formula  space group  functional  remark  result
V3Ge  P4/mmm  HISS  -  conventional cell volume 52.09 Å³; number of formula units Z 1
triclinic Th2Ir2Pt4Ga  P-1  r2SCAN meta-GGA  -  conventional cell volume (9 atoms) 167.9 Å³
Ge3SiO8  C2  MACE-MPA-0 (machine-learned potential)  -  conventional cell volume 382.3 Å³; number of formula units Z 2
ScGa2AlN4  P4mm  MACE-MPA-0 (machine-learned potential)  -  conventional cell volume 80.29 Å³; number of atoms in the cell 8
orthorhombic CuGe4P3  P2221  r2SCAN meta-GGA  -  conventional cell volume 321.1 Å³; number of atoms in the cell 16
orthorhombic SnSeTe  I212121  r2SCAN meta-GGA  doubtful: two programs disagree under PBEsol  conventional cell volume (12 atoms) 440.4 Å³
tetragonal In  I4/mmm  DFT (PBEsol)  -  conventional cell volume (2 atoms) 51.18 Å³; volume per atom 25.59 Å³
triclinic Fe3PdPtNi2  P-1  r2SCAN meta-GGA  -  conventional cell volume (Z = 2) 177.0 Å³; volume per atom 12.65 Å³
monoclinic Al3InSe8  Cm  PET-OMat-S+D3(BJ) (machine-learned potential)  -  conventional cell volume 549.6 Å³; number of formula units Z 2; volume per atom 22.90 Å³
rhombohedral PdMg  R-3m  PET-OMAD-S (machine-learned potential)  -  conventional cell volume (hexagonal axes) 93.21 Å³; number of atoms in the cell 6
tetragonal Rb2Cd2F4BrCl  I4mm  vdW-DF3-opt2  -  conventional cell volume (20 atoms) 472.4 Å³; volume per atom 23.62 Å³
Y2AgAl3  R-3m  r2SCAN meta-GGA  -  conventional cell volume (hexagonal axes, Z = 3) 365.2 Å³